| compound | space group | functional | remark | formation enthalpy [eV atom⁻¹] |
|---|---|---|---|---|
| LiYRh₄ | R3̄m | r2SCAN | - | -0.43 |
| Ni₃PbBiSe₂ | R3̄m | r2SCAN | - | -0.22 |
| Na₃FeF₆ | R3 | r²SCAN+U | - | -2.89 |
| Pt2SeTe3 | C2/m | WC | doubtful: it includes the strain energy of another functional's geometry | -0.41 |
| TaWRe | Cmmm | r2SCAN | - | -0.29 |
| Hf7O11N2 | C2/m | PBE | - | -3.08 |
| YRh6Si4 | P-6m2 | r2SCAN | - | -1.05 |
| Ni₃In₂Sb | P6̄m2 | r2SCAN | - | -0.24 |